- praseodymium rhodium phosphide (PrRh6P4) (P-6, #174): r²SCAN unit cell volume (11 atoms) 160.4 Å³
- radium gadolinium tungsten oxide (Ra2GdWO6) (P63/mmc, #194): r²SCAN+U unit cell volume (Z = 4) 653.6 Å³
- bismuth telluride (Bi8Te3) (R-3m, #166): SevenNet-0+D3(BJ) (machine-learned potential) unit cell volume (hexagonal axes, Z = 3) 1123 Å³, volume per atom 34.04 Å³
- NH4VCl3 (Cmcm): r²SCAN+rVV10 unit cell volume (36 atoms) 493.2 Å³
- molybdenum gold oxide (Mo4Au3O12) (Im-3, #204): PBEsol unit cell volume (Z = 2) 444.6 Å³, volume per atom 11.70 Å³
- GaTlSSe (R3m, #160): MACE-MPA-0+D3(BJ) (machine-learned potential) unit cell volume (hexagonal axes, 24 atoms) 623.1 Å³, volume per atom 25.96 Å³
- CdCl2 (R-3m): PBEsol unit cell volume (hexagonal axes) 236.9 Å³, number of formula units Z 3
- intermetallic RhCo (Pm-3m, #221): PBE unit cell volume (2 atoms) 26.14 Å³, volume per atom 13.07 Å³
- intermetallic Ba2Pt3 (Cmce, #64): r²SCAN unit cell volume (20 atoms) 504.8 Å³
- erbium manganese silicide (ErMnSi) (P4/nmm, #129): r²SCAN unit cell volume (Z = 2) 112.0 Å³
- WSb6O12 (R-3, #148): r²SCAN unit cell volume (hexagonal axes) 1161 Å³, number of formula units Z 3, volume per atom 20.36 Å³
- CrLu8Ge3O20 (P1, #1): r²SCAN unit cell volume (32 atoms) 429.8 Å³, volume per atom 13.43 Å³
- cesium strontium plutonium bromide (CsSrPuBr6) (P-31c, #163): r²SCAN+U unit cell volume 815.0 Å³, number of formula units Z 2, volume per atom 45.28 Å³
- A15 trimolybdenum silicide (Pm-3n, #223): optB88-vdW unit cell volume 118.6 Å³, number of formula units Z 2
- Ba2SrTi3O9 (Cmmm): CHGNet 0.3.0 (machine-learned potential) unit cell volume (Z = 2) 385.4 Å³
- ordered Cd0.2Zn0.8O (R3m, #160): MACE-MPA-0 (machine-learned potential) unit cell volume (hexagonal axes, 30 atoms) 397.2 Å³